DFT results

r2SCAN meta-GGA gives monoclinic La6Co3Ga (P21/m) a field gradient Vzz (Ga) of 7.42 ×10²¹ V/m², a field gradient's asymmetry (Ga) of 0.29, a quadrupole coupling size (Ga) of 30.7 MHz and a highest NQR line (Ga) of 15.6 MHz.
r2SCAN meta-GGA gives YCo2B2C (I4/mmm) a field gradient Vzz (B) of -1.08 ×10²¹ V/m², a field gradient's asymmetry (B) of 0.00, a quadrupole coupling size (B) of 1.06 MHz, a highest NQR line (B) of 0.530 MHz, a field gradient Vzz (C) of -1.43 ×10²¹ V/m² and a field gradient's asymmetry (C) of 0.00.
r2SCAN meta-GGA gives tetragonal Rh2TaSn (I4/mmm) a field gradient Vzz (Rh) of -0.59 ×10²¹ V/m², a field gradient's asymmetry (Rh) of 0.00, a field gradient Vzz (Ta) of 1.90 ×10²¹ V/m², a field gradient's asymmetry (Ta) of 0.00, a quadrupole coupling size (Ta) of 146 MHz and a highest NQR line (Ta) of 31.3 MHz.
r2SCAN meta-GGA predicts that orthorhombic Ca2Co2AlC (Immm) has a field gradient Vzz (Ca) of 2.54 ×10²¹ V/m², a field gradient's asymmetry (Ca) of 0.65, a quadrupole coupling size (Ca) of 2.51 MHz, a highest NQR line (Ca) of 0.513 MHz, a field gradient Vzz (Co) of 4.05 ×10²¹ V/m² and a field gradient's asymmetry (Co) of 0.95.
r2SCAN meta-GGA predicts that tetragonal CaFeZnP (P4/nmm) has a field gradient Vzz (Ca) of -1.95 ×10²¹ V/m², a field gradient's asymmetry (Ca) of 0.17, a quadrupole coupling size (Ca) of 1.92 MHz, a highest NQR line (Ca) of 0.411 MHz, a field gradient Vzz (Fe) of 1.13 ×10²¹ V/m² and a field gradient's asymmetry (Fe) of 0.63.
r2SCAN meta-GGA predicts that orthorhombic LaNi2Ga3 (Cmcm) has a field gradient Vzz (La) of -12.5 ×10²¹ V/m², a field gradient's asymmetry (La) of 0.42, a quadrupole coupling size (La) of 62.2 MHz, a highest NQR line (La) of 13.1 MHz, a field gradient Vzz (Ni) of -1.69 ×10²¹ V/m² and a field gradient's asymmetry (Ni) of 0.38.
r2SCAN meta-GGA gives Zr6RuTe2 (P-62m) a field gradient Vzz (Ru) of 18.4 ×10²¹ V/m², a field gradient's asymmetry (Ru) of 0.00, a quadrupole coupling size (Ru) of 204 MHz, a highest NQR line (Ru) of 61.3 MHz, a field gradient Vzz (Te) of -8.85 ×10²¹ V/m² and a field gradient's asymmetry (Te) of 0.00.
r2SCAN meta-GGA gives orthorhombic Ba2SrGa2Si2 (Immm) a field gradient Vzz (Ba) of -1.62 ×10²¹ V/m², a field gradient's asymmetry (Ba) of 0.03, a quadrupole coupling size (Ba) of 9.26 MHz, a highest NQR line (Ba) of 4.63 MHz, a field gradient Vzz (Sr) of 1.85 ×10²¹ V/m² and a field gradient's asymmetry (Sr) of 0.67.